Formula, Space group, Case, Functional, Remark, Result
monoclinic ZrO2, P21/c, Ga on Zr's site next to Hf on Zr's site, hybrid DFT (HSE06), -, binding energy (positive if they attract) (Fermi level at mid-gap) 0.01 eV; binding energy (positive if they attract) (Fermi level at the conduction band's bottom) 0.01 eV; binding energy (positive if they attract) (between neutral defects) 0.01 eV
Ni2PdF6 (nickel palladium fluoride), P-31m, temp. 600 K, r2SCAN+U, -, lattice thermal conductivity 4.5 W/(m K); isotopically pure lattice thermal conductivity 4.5 W/(m K); lattice thermal conductivity in 100 nm grains 3.5 W/(m K); lattice thermal diffusivity 1.4 mm²/s; isochoric heat capacity 3.32 MJ/(m³ K); heat capacity weighted anharmonic linewidth percent of frequency 3.4
Si2(CN2)N2, Aea2, interstitial Fe, hybrid DFT (HSE06), -, emission width at 300 K (hole capture at charge 0) 0.82 eV
C10H6F6N2O2, P-1, -, r2SCAN+D3(BJ), doubtful, hole mass (harmonic mean over directions) 5.845 m_e
Si3Se4, Pbam, -, DFT (r2SCAN), doubtful: it relaxed to a cell whose proportions differ from the given one's by over 8%; without LO-TO splitting, highest zone-center phonon frequency 385 cm⁻¹
Y2CuAl, Amm2, -, DFT (r2SCAN), -, formation energy -0.31 eV per atom
Co-Zn-Al compound Co5ZnAl4, P4/mmm, -, DFT (r2SCAN), -, calculated band gap 0.00 eV
P6/mmm MgB2(10-11) on Pm-3m RbCaF3(100), -, -, r2SCAN+rVV10, this method failed a lab check: work of separation, work of separation 0.87 J/m²